DFT results

Task: estimate the r2SCAN+rVV10 result for La₆Ge₂Bi₃Te (C2/m, No. 12).
Answer: occupied Te 5s band center relative to the Fermi level -11.34 eV, Te 5p PDOS per atom integrated over occupied states 4.4 and occupied Te 5p band center relative to the Fermi level -3.12 eV

Q: What does r2SCAN+rVV10 give for CsYPtTe₃ (P2₁/m, No. 11)?
A: The occupied Te 5s band center relative to the Fermi level is -11.74 eV, the Te 5p PDOS per atom integrated over occupied states is 4.5 and the occupied Te 5p band center relative to the Fermi level is -3.16 eV.

Task: estimate the r2SCAN+rVV10 result for Y₆Bi₂SbSe₃ (C2/m, No. 12).
Answer: occupied Sb 5s band center relative to the Fermi level -9.93 eV, Sb 5p PDOS per atom integrated over occupied states 3.9, occupied Sb 5p band center relative to the Fermi level -2.99 eV, Se 4p PDOS per atom integrated over occupied states 4.6 and occupied Se 4p band center relative to the Fermi level -5.11 eV

Q: What does r2SCAN give for Y₄GaC₂Bi (P6̄m2, No. 187)?
A: The occupied C 2p band center relative to the Fermi level is -1.57 eV, the Bi 6s PDOS per atom integrated over occupied states is 1.7, the occupied Bi 6s band center relative to the Fermi level is -10.99 eV, the Bi 6p PDOS per atom integrated over occupied states is 3.5 and the occupied Bi 6p band center relative to the Fermi level is -2.58 eV.

Task: estimate the r2SCAN+rVV10 result for K4Y3MnTe8 (R-3m).
Answer: occupied Te 5s band center relative to the Fermi level -10.25 eV, Te 5p PDOS per atom integrated over occupied states 4.9 and occupied Te 5p band center relative to the Fermi level -1.79 eV

Task: estimate the r2SCAN+rVV10 result for PtSnTe₄ (P2/m, No. 10).
Answer: occupied Te 5s band center relative to the Fermi level -11.55 eV, Te 5p PDOS per atom integrated over occupied states 4.2 and occupied Te 5p band center relative to the Fermi level -3.21 eV

Task: estimate the r2SCAN+rVV10 result for Tl3Mn2ScTe6 (C2/m).
Answer: occupied Sc 3d band center relative to the Fermi level -2.26 eV, Te 5s PDOS per atom integrated over occupied states 1.8, occupied Te 5s band center relative to the Fermi level -11.04 eV, Te 5p PDOS per atom integrated over occupied states 4.6 and occupied Te 5p band center relative to the Fermi level -2.50 eV

Q: What does r2SCAN give for BaNiPuS₃ (Cmcm, No. 63)?
A: The occupied Pu 5f band center relative to the Fermi level is -1.40 eV, the S 3p PDOS per atom integrated over occupied states is 4.8 and the occupied S 3p band center relative to the Fermi level is -3.84 eV.

Task: estimate the r2SCAN+rVV10 result for LaAuS (R-3m).
Answer: occupied S 3p band center relative to the Fermi level -3.51 eV

Task: estimate the r2SCAN+rVV10 result for FrYbCdTe₃ (Cmcm, No. 63).
Answer: occupied Te 5s band center relative to the Fermi level -10.34 eV, Te 5p PDOS per atom integrated over occupied states 4.8 and occupied Te 5p band center relative to the Fermi level -1.61 eV

Q: What does r2SCAN give for HfZrSnC (P3̄m1, No. 164)?
A: The occupied Sn 5p band center relative to the Fermi level is -3.20 eV, the C 2p PDOS per atom integrated over occupied states is 3.3 and the occupied C 2p band center relative to the Fermi level is -3.70 eV.

Task: estimate the r2SCAN+rVV10 result for Nd₃MnBi₅ (P6₃/mcm, No. 193).
Answer: occupied Bi 6p band center relative to the Fermi level -2.46 eV

Q: What does r2SCAN give for La₂MnNi₃As₄ (P4̄m2, No. 115)?
A: The occupied Ni 3d band center relative to the Fermi level is -2.09 eV, the As 4s PDOS per atom integrated over occupied states is 1.6, the occupied As 4s band center relative to the Fermi level is -11.76 eV, the As 4p PDOS per atom integrated over occupied states is 3.7 and the occupied As 4p band center relative to the Fermi level is -4.07 eV.

Task: estimate the r2SCAN result for UTeS (Pnma, No. 62).
Answer: occupied Te 5p band center relative to the Fermi level -2.70 eV, S 3p PDOS per atom integrated over occupied states 4.4 and occupied S 3p band center relative to the Fermi level -3.60 eV

Q: What does r2SCAN+rVV10 give for Ba₂In₂Bi₂Sb (C2/m, No. 12)?
A: The occupied Bi 6s band center relative to the Fermi level is -10.64 eV, the Bi 6p PDOS per atom integrated over occupied states is 3.7, the occupied Bi 6p band center relative to the Fermi level is -2.04 eV, the Sb 5s PDOS per atom integrated over occupied states is 1.6, the occupied Sb 5s band center relative to the Fermi level is -8.94 eV and the Sb 5p PDOS per atom integrated over occupied states is 4.3.

Task: estimate the r2SCAN+rVV10 result for InSnBi₂ (Fm3̄m, No. 225).
Answer: occupied Sn 5p band center relative to the Fermi level -3.13 eV, Bi 6s PDOS per atom integrated over occupied states 1.8, occupied Bi 6s band center relative to the Fermi level -10.79 eV, Bi 6p PDOS per atom integrated over occupied states 3.0 and occupied Bi 6p band center relative to the Fermi level -2.85 eV

Task: estimate the r2SCAN result for Y₄GaCSb (Cmcm, No. 63).
Answer: occupied C 2p band center relative to the Fermi level -2.49 eV, Sb 5s PDOS per atom integrated over occupied states 1.5, occupied Sb 5s band center relative to the Fermi level -9.91 eV, Sb 5p PDOS per atom integrated over occupied states 3.9 and occupied Sb 5p band center relative to the Fermi level -3.14 eV

Q: What does r2SCAN+rVV10 give for K2PuSnTe4 (P2/m)?
A: The occupied Sn 5s band center relative to the Fermi level is -6.11 eV, the Sn 5p PDOS per atom integrated over occupied states is 2.0, the Te 5s PDOS per atom integrated over occupied states is 1.7, the occupied Te 5s band center relative to the Fermi level is -10.57 eV, the Te 5p PDOS per atom integrated over occupied states is 4.6 and the occupied Te 5p band center relative to the Fermi level is -2.00 eV.

Q: What does r2SCAN+rVV10 give for Ge₂Te₂S (Cmc2₁, No. 36)?
A: The occupied Te 5p band center relative to the Fermi level is -2.87 eV, the S 3p PDOS per atom integrated over occupied states is 4.5 and the occupied S 3p band center relative to the Fermi level is -3.54 eV.

Task: estimate the r2SCAN result for Hf₂V₄Ga₃C₃ (C2/c, No. 15).
Answer: occupied Ga 4p band center relative to the Fermi level -3.75 eV, C 2p PDOS per atom integrated over occupied states 3.3 and occupied C 2p band center relative to the Fermi level -4.40 eV

Q: What does r2SCAN+rVV10 give for La4SbAsTe2 (P2/m)?
A: The occupied Sb 5p band center relative to the Fermi level is -2.42 eV, the As 4s PDOS per atom integrated over occupied states is 1.5, the occupied As 4s band center relative to the Fermi level is -10.60 eV, the As 4p PDOS per atom integrated over occupied states is 3.8, the occupied As 4p band center relative to the Fermi level is -2.62 eV and the Te 5s PDOS per atom integrated over occupied states is 1.6.

Q: What does r2SCAN give for Co₄InS₈ (F4̄3m, No. 216)?
A: The occupied S 3p band center relative to the Fermi level is -3.43 eV.

Q: What does r2SCAN+rVV10 give for La₃Bi₇ (Cmmm, No. 65)?
A: The occupied Bi 6p band center relative to the Fermi level is -2.69 eV.

Q: What does r2SCAN+rVV10 give for CdGa₄Bi₄S (R3m, No. 160)?
A: The occupied Bi 6s band center relative to the Fermi level is -11.34 eV, the Bi 6p PDOS per atom integrated over occupied states is 3.3, the occupied Bi 6p band center relative to the Fermi level is -2.96 eV, the S 3p PDOS per atom integrated over occupied states is 5.0 and the occupied S 3p band center relative to the Fermi level is -4.08 eV.